Simulation summary

## tetragonal Rh$_{3}$MgLa$_{2}$Ge$_{4}$ [P$\bar{4}$m2, tetragonal]
r2SCAN results
spectral reflectance R(λ) at 450 nm: 40 %
spectral reflectance R(λ) at 550 nm: 42 %
spectral reflectance R(λ) at 633 nm: 51 %
spectral reflectance R(λ) at 650 nm: 53 %

## tetragonal Ni$_{2}$CaAs$_{2}$ [I4/mmm, tetragonal], cell parameters taken from CaRu$_{2}$As$_{2}$
MS-B86bl results
mean density of states in a window of roughly ±0.2 eV centred on E$_{F}$: 0.549 states/eV per atom

## monoclinic Sn$_{3}$BaGe [Cm, monoclinic]
r2SCAN results
electric field gradient (EFG) V$_{zz}$ at barium nuclei: -2.88 ×10²¹ V/m²
asymmetry parameter of the electric field gradient at Ba: 0.40
abs(C$_{Q}$) for Ba: 16.4 MHz
maximum barium nuclear quadrupole resonance (NQR) frequency: 8.44 MHz
electric field gradient (EFG) V$_{zz}$ at germanium nuclei: -4.89 ×10²¹ V/m²
asymmetry parameter of the electric field gradient at Ge: 0.98

## Na2CoSi4O10 [P-1, No. 2]
HSE06 results
theoretical E$_{gap}$: 4.51 eV

## hexagonal MnTi$_{6}$Se$_{2}$ [P$\bar{6}$2m, hexagonal]
r2SCAN results
modulus of elasticity in shear: 69.0 GPa
Young modulus: 176 GPa
Poisson's coefficient ν: 0.27
density ρ: 5.88 g/cc
bulk modulus (K): 127 GPa
universal anisotropy: 0.22

## tetragonal AlTiGe [P4/nmm, tetragonal]
r2SCAN results
abs(C$_{Q}$) for Al: 11.2 MHz
maximum aluminum nuclear quadrupole resonance (NQR) frequency: 3.37 MHz
electric field gradient (EFG) V$_{zz}$ at germanium nuclei: -6.26 ×10²¹ V/m²
asymmetry parameter of the electric field gradient at Ge: 0.00
abs(C$_{Q}$) for Ge: 29.7 MHz
maximum germanium nuclear quadrupole resonance (NQR) frequency: 4.94 MHz

## tetragonal Cu$_{2}$RhHf [I4/mmm, tetragonal]
r2SCAN results
modulus of elasticity in shear: 61.0 GPa
Young modulus: 164 GPa
Poisson's coefficient ν: 0.35
density ρ: 11.9 g/cc
bulk modulus (K): 179 GPa
universal anisotropy: 0.97

## trigonal Sn$_{2}$AgAuPd [P3m1, trigonal]
OFR2 results
volume: 20.2 Å3/atom

## tetragonal sodium trihydroxozincate [P4$_{2}$bc, tetragonal]
r2SCAN results
hole eff. mass (c direction): 17 m0

## monoclinic MoSrBa$_{2}$O$_{6}$ [C2/m, monoclinic], hole carriers
r2SCAN+SOC results
absolute Seebeck coefficient S(T = 600 K) at doping level N = 1e+18 cm⁻³: 788 μV K⁻¹
absolute Seebeck coefficient S(T = 600 K) at doping level N = 1e+19 cm⁻³: 590 μV K⁻¹
absolute Seebeck coefficient S(T = 600 K) at doping level N = 1e+20 cm⁻³: 393 μV K⁻¹
absolute Seebeck coefficient S(T = 600 K) at doping level N = 1e+21 cm⁻³: 205 μV K⁻¹

## cubic AlFrO$_{2}$ [Fd$\bar{3}$m, cubic]
r2SCAN results
effective mass of electrons: 0.29 m0

## tetragonal IrPaLi [P4/nmm, tetragonal]
r2SCAN results
average partial charge on lithium by Bader partitioning: 0.84 e
average partial charge on protactinium by Bader partitioning: 1.43 e
average partial charge on iridium by Bader partitioning: -2.27 e

## (100) tetragonal RhPtLaGe$_{2}$ surface [P4/nmm, tetragonal], film 6.4 angstroms in thickness
r2SCAN results
mean nearest-neighbour distance: 2.599 Å
extent of the slab's atomic coordinates along the surface normal: 4.790 Å
minimum interatomic distance: 2.394 Å

## chalcopyrite zinc tin phosphide
optB88-vdW results
theoretical minimum direct band gap: 0.59 eV
experiment: band gap 1.66 eV

## Sb16Te3 [R-3m]
r2SCAN+rVV10 results
modulus of elasticity in shear: 25.5 GPa
Young modulus: 62.8 GPa
Poisson's coefficient ν: 0.23
density ρ: 6.55 g/cc
bulk modulus (K): 35.7 GPa
universal anisotropy: 3.1

## monoclinic Ag$_{2}$Cu$_{3}$Pd$_{2}$ [C2/m, monoclinic]
r2SCAN results
Re(ε) at 633 nm: -8.5
ε$_{2}$ at 633 nm: 14